Calculated properties

| Crystal | Symmetry | Method | Remark | Enthalpy of formation [eV/atom] | experiment |
|---|---|---|---|---|---|
| wurtzite aluminum nitride | No. 186 | r2SCAN | - | -1.62 | formation enthalpy -76.1 kcal/mol (298 K, dissociation pressure) |
| Ag3HgO4V | No. 160 | r2SCAN | - | -1.14 | - |
| As4WZn3 | No. 2 | r2SCAN+rVV10 | - | -0.06 | - |
| cubic cesium antimonide | No. 225 | r2SCAN+rVV10 | - | -0.57 | - |
| DyMn2O6 | P-31m | r2SCAN | not the ground state | -2.41 | - |
| Al3AuMg3Si2 | No. 189 | TM | - | -0.23 | - |
| AlCoMnRu | No. 216 | r2SCAN | - | -0.41 | - |
| Ag2Al3NiScZr2 | No. 38 | r2SCAN | - | -0.44 | - |